Calculated properties

Formula, Case, Theory, Remark, Result
Y₄₀O₆₀ glass, "C at the Y position (CY), mean value for the sites sampled", HSE, this method missed its lab check; a learned potential made the glass; only 2 of 5 sites gave a value, vertical trap level above the valence band edge for q = 0 → -1 4.13 eV; energy separation from the vertical 0 → -1 level up to the conduction band edge 1.07 eV
Sr₂₀Ti₂₀O₆₀ glass, "N in an interstitial position (Nᵢ), mean value for the sites sampled", HSE, this method missed its lab check; a learned potential made the glass, vertical trap level above the valence band edge for q = -3 → -2 1.28 eV; energy separation from the vertical -3 → -2 level up to the conduction band edge 3.56 eV
Al₄₀O₆₀ glass, "F in an interstitial position (Fᵢ), mean value for the sites sampled", HSE, this method missed its lab check; a learned potential made the glass, vertical trap level above the valence band edge for q = 0 → -1 3.41 eV; energy separation from the vertical 0 → -1 level up to the conduction band edge 2.08 eV